First-principles data

AcIn5 (P4/mmm, no. 123) / Meep, on r2SCAN / wire-grid extinction ratio at 248 nm: 15.2 dB / wire-grid transmittance at 248 nm: 46 %